DFT results

FePt2Zn [Pmmm], spins parallel
functional: HSE
net magnetic moment μ: 1.0 Bohr magnetons per atom

CaMgBe4P4 [P-3m1]
functional: r²SCAN
net magnetic moment μ: 0.0 Bohr magnetons per atom